{"formula": "ordered MgSn0.5Ge0.5P2", "sg": "I-4", "case": "antisite Ge on the Sn sublattice (Ge_Sn), at the defect's most favorable μ limit", "xc": "r²SCAN with HSE06 band edges", "formation energy (charge +2, Fermi level at VBM) [eV]": 0.84, "formation energy (charge 0, Fermi level at VBM) [eV]": 0.08, "formation energy (charge -1, Fermi level at VBM) [eV]": 2.63, "formation energy (charge -2, Fermi level at VBM) [eV]": 5.35}